AlNbO4 (Cmmm) (-3% uniaxial strain along [100]) was studied in GGA-PBEsol, where its lowest optical-branch frequency at the BZ center (negative for an imaginary mode) equals -132.8 cm⁻¹.
Within HSE, WPtCd (P4/nmm, No. 129) (+3% biaxial strain in (001), no Poisson relaxation) is found to have a lowest optical-branch frequency at the BZ center (negative for an imaginary mode) of -32.97 cm⁻¹.
InGa2AlN2As2 (Pm, No. 6) (at 2 GPa) was studied in PET-OMat-S (machine-learned potential), where its lowest optical-branch frequency at the BZ center (negative for an imaginary mode) equals 55.65 cm⁻¹.
Within r²SCAN, RbSrBi (P4/nmm, No. 129) is found to have a lowest optical-branch frequency at the BZ center (negative for an imaginary mode) of 29.66 cm⁻¹.
Pb4SnTe5 (R-3m, No. 166) (-3% biaxial strain in (0001), no Poisson relaxation) was studied in r²SCAN, where its lowest optical-branch frequency at the BZ center (negative for an imaginary mode) equals 34.68 cm⁻¹.
Within HSE, V3WSi2 (Fmm2) is found to have a lowest optical-branch frequency at the BZ center (negative for an imaginary mode) of 130.3 cm⁻¹.
Within GGA-PBEsol, AgGa3 (P4/mmm, No. 123) is found to have a lowest optical-branch frequency at the BZ center (negative for an imaginary mode) of 52.83 cm⁻¹.
Within PET-MAD-S 1.6 (machine-learned potential), GaSeS (Pmna, No. 53) is found to have a lowest optical-branch frequency at the BZ center (negative for an imaginary mode) of 50.48 cm⁻¹, a directionally averaged lattice thermal conductivity κ_L at room temperature of 2.478 W/(m·K) and a lattice thermal conductivity (κ_xx + κ_yy + κ_zz)/3 at room temperature with one isotope per element of 2.504 W/(m·K).
Ti4CO (P2/m, No. 10) (with the lattice vectors of Zr4CO) was studied in HSE, where its lowest optical-branch frequency at the BZ center (negative for an imaginary mode) equals 69.98 cm⁻¹.
In3GaBi4 (P-4m2, No. 115) was studied in r²SCAN, where its lowest optical-branch frequency at the BZ center (negative for an imaginary mode) equals 23.44 cm⁻¹.
Within r²SCAN, Cs2Ag2TiSe4 (C222, No. 21) is found to have a lowest optical-branch frequency at the BZ center (negative for an imaginary mode) of 25.52 cm⁻¹, an average high-frequency dielectric constant of 4.921 and a directionally averaged long-wavelength refractive index of 2.218.
Al4Se3S2 (C2/m) was studied in PET-MAD-S 1.6 (machine-learned potential), where its lowest optical-branch frequency at the BZ center (negative for an imaginary mode) equals 105.1 cm⁻¹.
Within r²SCAN, GaTeS (Cmcm, No. 63) (at 4.5 GPa) is found to have a lowest optical-branch frequency at the BZ center (negative for an imaginary mode) of -134.2 cm⁻¹.
Within r²SCAN, InGa2B2As5 (R3m, No. 160) is found to have a lowest optical-branch frequency at the BZ center (negative for an imaginary mode) of 41.82 cm⁻¹.
Within PET-OMat-S+D3(BJ) (machine-learned potential), TiTeHI (R3m, No. 160) is found to have a lowest optical-branch frequency at the BZ center (negative for an imaginary mode) of 94.64 cm⁻¹.
InGaS2 (R3m, No. 160) (+0.5% strain applied along the [0001] axis) was studied in HSE06+D3(BJ), where its lowest optical-branch frequency at the BZ center (negative for an imaginary mode) equals 24.72 cm⁻¹.
Within GGA-PBEsol, LiMgSb (P63mc, No. 186) is found to have a lowest optical-branch frequency at the BZ center (negative for an imaginary mode) of 59.26 cm⁻¹, an average high-frequency dielectric constant of 10.88 and a directionally averaged long-wavelength refractive index of 3.299.
hexagonal MnCoGe (P63/mmc) (+0.8% biaxial strain in the (10-10) plane) was studied in GGA-PBEsol, where its lowest optical-branch frequency at the BZ center (negative for an imaginary mode) equals 99.92 cm⁻¹.
Within PET-OMAD-S+D3(BJ) (machine-learned potential), Ga2Al3P2Sb3 (R3m) (at 1.5 GPa) is found to have a lowest optical-branch frequency at the BZ center (negative for an imaginary mode) of 32.44 cm⁻¹.
Rb2ZnO2 (Ibam, No. 72) was studied in r2SCAN+D3(BJ), where its lowest optical-branch frequency at the BZ center (negative for an imaginary mode) equals 54.76 cm⁻¹, its average high-frequency dielectric constant equals 3.234 and its directionally averaged long-wavelength refractive index equals 1.798.
Ni5AuSn6 (R-3) (at 4 GPa) was studied in GGA-PBEsol, where its lowest optical-branch frequency at the BZ center (negative for an imaginary mode) equals 69.99 cm⁻¹.
Within rVV10, C13H10P4O5 (C2, No. 5) is found to have a lowest optical-branch frequency at the BZ center (negative for an imaginary mode) of -36.51 cm⁻¹.
Within HSE06+D3(BJ), Th3S3H3IBr2 (Cm) is found to have a lowest optical-branch frequency at the BZ center (negative for an imaginary mode) of 60.81 cm⁻¹.
Within r²SCAN, ScPdCoIn (F-43m, No. 216) is found to have a lowest optical-branch frequency at the BZ center (negative for an imaginary mode) of 139.3 cm⁻¹.
WTaMoNi5 (Cm, No. 8) was studied in PET-OMat-S (machine-learned potential), where its lowest optical-branch frequency at the BZ center (negative for an imaginary mode) equals 70.64 cm⁻¹.
Ta2WO8 (Cm) (+2.25% biaxial strain in the (001) plane, other dimensions held) was studied in SevenNet-0 (machine-learned potential), where its lowest optical-branch frequency at the BZ center (negative for an imaginary mode) equals -201.2 cm⁻¹.
CoGe2 (Cmce, No. 64) was studied in PET-MAD-S 1.6 (machine-learned potential), where its lowest optical-branch frequency at the BZ center (negative for an imaginary mode) equals 111.6 cm⁻¹.
Ti2ZnGa (I4/mmm) was studied in GGA-PBEsol, where its lowest optical-branch frequency at the BZ center (negative for an imaginary mode) equals 172.1 cm⁻¹, its phonon-limited basal-plane resistivity at room temperature equals 19.09 μΩ·cm, its 300 K lattice-scattering resistivity along c equals 51.22 μΩ·cm, its EPC constant λ equals 0.336 and its mean free path of electrons at room temperature equals 4.667 nm.
Within GGA-PBEsol, Y3Sc2InN6 (C2/m, No. 12) is found to have a lowest optical-branch frequency at the BZ center (negative for an imaginary mode) of -48.91 cm⁻¹.
PbTe (P63/mmc) was studied in GGA-PBEsol, where its lowest optical-branch frequency at the BZ center (negative for an imaginary mode) equals 22.16 cm⁻¹.
Within GGA-PBEsol, In4AlGaP2As4 (Cm, No. 8) (ε_biax = +0.75% in the (001) plane) is found to have a lowest optical-branch frequency at the BZ center (negative for an imaginary mode) of 41.99 cm⁻¹.
Within r²SCAN, NiIr7 (Fm-3m) is found to have a lowest optical-branch frequency at the BZ center (negative for an imaginary mode) of 99.84 cm⁻¹.